RuFe₂Mn₂ [C2/m]
functional: r2SCAN
states at the Fermi level: 0.60 per eV per atom

AuNiBa₂As₂ [P6̄m2]
functional: PET-OMat-S (machine-learned potential)
bulk modulus: 58 GPa

V₂FeAgO₇ [P1̄], at 300 K
functional: r²SCAN+U
frequency below which heat is carried (50%): 81 cm-1
frequency below which heat is carried (90%): 331 cm-1

PaCu2Si2 [I4/mmm]
functional: r2SCAN
remark: the magnetic order is undecided
net magnetic moment: 0.1 μB per atom

MnCu₃NaS₄ [P4̄3m]
functional: r2SCAN
plasma frequency: 1.16 eV
rms Fermi velocity: 1.62 ×10⁵ m/s
resistivity times mean free path: 68.6 ×10⁻¹⁶ Ω m²
spin polarisation of current: 100 %

Pt₆TiHf₂Sr₃ [Cmmm]
functional: PBEsol
volume: 20 Å³ per atom

Ti4ZnSn [C2/m]
functional: r2SCAN
electrons per atom (filled shells, Sn 5p): 3.3
band centre from the Fermi level (filled shells, Sn 5p): -3.07 eV

WAg₂O₂F₄ [Pbcn]
functional: r2SCAN
mean Bader basin volume (Ag): 19.8 Å³
mean Bader basin volume (W): 9.0 Å³
mean Bader basin volume (O): 15.0 Å³
mean Bader basin volume (F): 14.3 Å³